Within r2SCAN, monoclinic Mo₂SbS₂ (space group P2₁/m) is found to have an elastic constant (C11) of 150 GPa, an elastic constant (C12) of 52.8 GPa, an elastic constant (C13) of 48.8 GPa, an elastic constant (C22) of 198 GPa, an elastic constant (C23) of 51.4 GPa and an elastic constant (C33) of 137 GPa.

monoclinic Ga₂Bi₂BaO₇ (space group C2) was studied in r2SCAN, where its elastic constant (C46) equals 0.2 GPa.

monoclinic W₃Gd₂O₁₂ was studied in r2SCAN, where its elastic constant (C11) equals 145 GPa, its elastic constant (C12) equals 33.1 GPa, its elastic constant (C13) equals 52.9 GPa, its elastic constant (C22) equals 123 GPa, its elastic constant (C23) equals 55.2 GPa and its elastic constant (C33) equals 136 GPa.

orthorhombic Zn₂RuY₂ (space group Immm) was studied in r2SCAN (remark: elastically unstable), where its elastic constant (C11) equals 168 GPa, its elastic constant (C12) equals 88.3 GPa, its elastic constant (C13) equals 38.3 GPa, its elastic constant (C22) equals 155 GPa, its elastic constant (C23) equals 48.1 GPa and its elastic constant (C33) equals 133 GPa.

Within r2SCAN, cubic InCu₄Mn (space group F4̄3m) is found to have an elastic constant (C11) of 180 GPa, an elastic constant (C12) of 98.6 GPa and an elastic constant (C44) of 58.4 GPa.

Within r2SCAN, Sr2NiZnN (space group P4/mmm) is found to have an elastic constant (C11) of 110 GPa, an elastic constant (C12) of 19.1 GPa, an elastic constant (C13) of 28.8 GPa, an elastic constant (C33) of 203 GPa, an elastic constant (C44) of 28.5 GPa and an elastic constant (C66) of 13.8 GPa.

monoclinic SnInSr₂ (space group P2₁/m) was studied in r2SCAN, where its elastic constant (C46) equals 2.5 GPa.

Within r2SCAN, arsenopyrite-type CoSb₂ is found to have an elastic constant (C11) of 214 GPa, an elastic constant (C12) of 47.0 GPa, an elastic constant (C13) of 63.7 GPa, an elastic constant (C22) of 251 GPa, an elastic constant (C23) of 42.7 GPa and an elastic constant (C33) of 203 GPa.